Calculated properties

formula, symmetry, case, method, result
Ag₃Cl₈, "C2/m, No. 12", -, r2SCAN+rVV10, total magnetic moment per atom 0.1 μB/atom
PtSn₂(111) (Fm-3m)/Ti(0001) (P6₃/mmc), -, -, r2SCAN+rVV10, work of separation (WoS) 2.76 J m-2; shortest film–substrate distance 2.59 angstrom; Φ(PtSn₂) − Φ(Ti) -0.375 eV
TaHf₂Se₄Te₂, "C2/m, No. 12", "two-dimensional crystal, number of layers: 1", r2SCAN+D3(BJ), cleavage energy 0.3 J m-2
AuNi₂La₆, "Immm, No. 71", -, r²SCAN, PDOS(E_F) of lanthanum 5d orbitals per eV per atom of La 0.87; PDOS(E_F) of lanthanum 4f orbitals per eV per atom of La 0.091; PDOS(E_F) of nickel 3d orbitals per eV per atom of Ni 0.25; PDOS(E_F) of gold 5d orbitals per eV per atom of Au 0.069
SnPb₅Cl₁₂, "C2/m, No. 12", -, r2SCAN+rVV10, energy above hull (E_hull) 91 meV atom⁻¹; E_coh per atom 3.26 eV atom⁻¹; crystallographic density D_x 4.88 g cm⁻³; formation energy E_f calculated with spin–orbit coupling (SOC) -1.241 eV atom⁻¹
NbTiMnN₂, "P4/nmm, No. 129", -, r²SCAN, E_f -1.2 eV atom⁻¹
Au₂GdSi₂(001) surface, "I4/mmm, No. 139", "outermost layer half a plane of Gd, subsurface Si", r²SCAN, surface energy γ 1.5 J m-2
GaAuO₂, "P6₃/mmc, No. 194", -, r²SCAN, shear modulus of elasticity 60.2 GPa; E 162 GPa; Poisson ratio (ν) 0.35; crystallographic density D_x 10.3 g cm⁻³; bulk modulus B 173 GPa; universal elastic anisotropy index 2.5
Au₄Ag, "Immm, No. 71", -, r²SCAN, absorption cross section per unit volume of a small sphere in water from 400 to 700 nm 35 μm²/μm³; absorption cross section per unit volume of a small sphere in water from 700 to 1350 nm 0.76 μm²/μm³
Y5Sn4, Cmce, -, r²SCAN, electron-phonon resistivity at 300 K 60 uOhm cm
Au₂GdO₄, "C2/c, No. 15", -, HSE, calculated E_g 1.9 eV
PtCaP, "P-6m2, No. 187", -, r²SCAN, imaginary dielectric function ε_2 (interband only) at 0.5 eV 0.00; imaginary dielectric function ε_2 (interband only) at 0.75 eV 0.01; imaginary dielectric function ε_2 (interband only) at 1 eV 1.7; imaginary dielectric function ε_2 (interband only) at 1.25 eV 22; imaginary dielectric function ε_2 (interband only) at 1.5 eV 24; imaginary dielectric function ε_2 (interband only) at 2 eV 6.0